First-principles data

| Crystal | Space group | Theory | Result |
|---|---|---|---|
| Pm-3m NbIr3(110) on I4/mmm Pt2Si(112) | - | r2SCAN+rVV10 | work of separation 4.87 J/m²; shortest distance across 2.36 Å; contact potential -0.662 eV |
| ordered CdSnSb₁.₅As₀.₅ | C2 | r2SCAN+rVV10 | mean Bader basin volume (Cd) 25.7 Å³; mean Bader basin volume (Sn) 29.3 Å³; mean Bader basin volume (Sb) 39.6 Å³; mean Bader basin volume (As) 32.6 Å³ |